DFT results

Cu$_{3}$AsO$_{6}$ (#2) by DFT-r2SCAN -> Bader volume averaged over Cu sites 9.2 Å^3, Bader volume averaged over As sites 5.9 Å^3, Bader volume averaged over O sites 11.3 Å^3
La$_{5}$Mg$_{2}$Ru$_{3}$ (#199) by DFT-r2SCAN -> Bader volume averaged over La sites 25.6 Å^3, Bader volume averaged over Mg sites 10.1 Å^3, Bader volume averaged over Ru sites 35.7 Å^3
CsAsTeO$_{6}$ (#149) by DFT-r2SCAN -> Bader volume averaged over Cs sites 37.0 Å^3, Bader volume averaged over As sites 6.1 Å^3, Bader volume averaged over Te sites 8.8 Å^3, Bader volume averaged over O sites 15.1 Å^3
KAlH4 (Pnma) by DFT-r2SCAN -> Bader volume averaged over K sites 21.8 Å^3, Bader volume averaged over Al sites 6.1 Å^3, Bader volume averaged over H sites 15.8 Å^3
KLuP$_{2}$O$_{7}$ (#14) by DFT-r2SCAN -> Bader volume averaged over K sites 21.4 Å^3, Bader volume averaged over Lu sites 11.9 Å^3, Bader volume averaged over P sites 2.8 Å^3, Bader volume averaged over O sites 17.3 Å^3
Sc4MgIr2Zn (R-3m) by DFT-r2SCAN -> Bader volume averaged over Sc sites 11.1 Å^3, Bader volume averaged over Mg sites 6.9 Å^3, Bader volume averaged over Ir sites 36.2 Å^3, Bader volume averaged over Zn sites 19.6 Å^3
FrRb$_{2}$At$_{3}$ (#164) by r²SCAN+rVV10 -> Bader volume averaged over Fr sites 48.2 Å^3, Bader volume averaged over Rb sites 31.7 Å^3, Bader volume averaged over At sites 70.9 Å^3
Pb$_{4}$Sn$_{3}$WO$_{13}$ (#160) by DFT-r2SCAN -> Bader volume averaged over Pb sites 21.7 Å^3, Bader volume averaged over Sn sites 9.9 Å^3, Bader volume averaged over W sites 8.6 Å^3, Bader volume averaged over O sites 13.4 Å^3
Ca5Nb4O15 (P-3m1) by DFT-r2SCAN -> Bader volume averaged over Ca sites 12.7 Å^3, Bader volume averaged over Nb sites 8.8 Å^3, Bader volume averaged over O sites 13.7 Å^3
Ac$_{3}$Mg$_{2}$TaO$_{9}$ (#164) by DFT-r2SCAN -> Bader volume averaged over Mg sites 4.2 Å^3, Bader volume averaged over Ac sites 20.7 Å^3, Bader volume averaged over Ta sites 8.5 Å^3, Bader volume averaged over O sites 13.0 Å^3
geminite (CuHAsO$_{4}$·H$_{2}$O) by r²SCAN+U+rVV10 -> Bader volume averaged over Cu sites 9.4 Å^3, Bader volume averaged over H sites 1.6 Å^3, Bader volume averaged over As sites 7.6 Å^3, Bader volume averaged over O sites 15.2 Å^3
L21 Cu$_{2}$TiAl by DFT-r2SCAN -> Bader volume averaged over Cu sites 17.2 Å^3, Bader volume averaged over Ti sites 10.1 Å^3, Bader volume averaged over Al sites 8.9 Å^3
AgSnVO$_{5}$ (#15) by DFT-r2SCAN -> Bader volume averaged over Ag sites 19.0 Å^3, Bader volume averaged over Sn sites 9.8 Å^3, Bader volume averaged over V sites 7.5 Å^3, Bader volume averaged over O sites 14.3 Å^3
CaVO$_{2}$(PO$_{4}$) (#14) by DFT-r2SCAN -> Bader volume averaged over Ca sites 12.3 Å^3, Bader volume averaged over V sites 6.5 Å^3, Bader volume averaged over P sites 2.7 Å^3, Bader volume averaged over O sites 14.1 Å^3
MgIrPdZn (Pmmm) by DFT-r2SCAN -> Bader volume averaged over Mg sites 4.9 Å^3, Bader volume averaged over Ir sites 22.2 Å^3, Bader volume averaged over Pd sites 18.8 Å^3, Bader volume averaged over Zn sites 11.1 Å^3
MnZrO$_{3}$ (#185) by r²SCAN+U -> Bader volume averaged over Mn sites 11.1 Å^3, Bader volume averaged over Zr sites 10.1 Å^3, Bader volume averaged over O sites 13.3 Å^3
FrZnSbTe$_{3}$ (#63) by r²SCAN+rVV10 -> Bader volume averaged over Fr sites 43.5 Å^3, Bader volume averaged over Zn sites 16.6 Å^3, Bader volume averaged over Sb sites 24.4 Å^3, Bader volume averaged over Te sites 43.9 Å^3
Hf$_{3}$Ni$_{7}$ (#2) by DFT-r2SCAN -> Bader volume averaged over Hf sites 12.8 Å^3, Bader volume averaged over Ni sites 13.5 Å^3
TlPuS2 (R-3m) by r²SCAN+rVV10 -> Bader volume averaged over Tl sites 30.3 Å^3, Bader volume averaged over Pu sites 20.6 Å^3, Bader volume averaged over S sites 28.4 Å^3
Ca$_{5}$Ni$_{15}$B$_{4}$ (#194) by DFT-r2SCAN -> Bader volume averaged over Ca sites 12.3 Å^3, Bader volume averaged over Ni sites 14.1 Å^3, Bader volume averaged over B sites 7.9 Å^3
Sr$_{3}$MgAg$_{3}$ (#12) by DFT-r2SCAN -> Bader volume averaged over Sr sites 23.8 Å^3, Bader volume averaged over Mg sites 13.4 Å^3, Bader volume averaged over Ag sites 42.7 Å^3
Nb3SBr7 (P3m1) by r²SCAN+rVV10 -> Bader volume averaged over Nb sites 13.8 Å^3, Bader volume averaged over S sites 24.8 Å^3, Bader volume averaged over Br sites 30.1 Å^3
Sr2YTcO6 (P21/c) by DFT-r2SCAN -> Bader volume averaged over Sr sites 16.5 Å^3, Bader volume averaged over Y sites 11.9 Å^3, Bader volume averaged over Tc sites 9.6 Å^3, Bader volume averaged over O sites 13.9 Å^3
CuScTe2 (P-421m) by r²SCAN+rVV10 -> Bader volume averaged over Cu sites 16.5 Å^3, Bader volume averaged over Sc sites 11.6 Å^3, Bader volume averaged over Te sites 35.4 Å^3